Calculations on CuAu-type CGSe (temperature: 300) with Boltzmann equation in the hybrid HSE06 yield an orientation-averaged phonon thermal conductivity at 300 K calculated with the HSE06 hybrid functional of 8.1 W/m-K, a HSE06 Boltzmann-transport lattice thermal conductivity κl along the poorest-conducting direction at 300 K of 6.58 W/m-K, a ratio of maximum to minimum directional lattice thermal conductivity at 300 K from the Boltzmann transport equation with HSE06 of 1.34, a mean relative phonon linewidth at 300 K (BTE, HSE06) of 1.93 % and a κC/(κP + κC) at 300 K (phonon BTE, HSE06) of 0.85 %. With Boltzmann equation in the hybrid HSE06, we obtain for ZnBe2Te3 (Imm2) (temperature: 300) an orientation-averaged phonon thermal conductivity at 300 K calculated with the HSE06 hybrid functional of 21.42 W/m-K, a HSE06 Boltzmann-transport lattice thermal conductivity κl along the poorest-conducting direction at 300 K of 18.88 W/m-K, a ratio of maximum to minimum directional lattice thermal conductivity at 300 K from the Boltzmann transport equation with HSE06 of 1.33, a mean relative phonon linewidth at 300 K (BTE, HSE06) of 0.54 % and a κC/(κP + κC) at 300 K (phonon BTE, HSE06) of 0.40 %.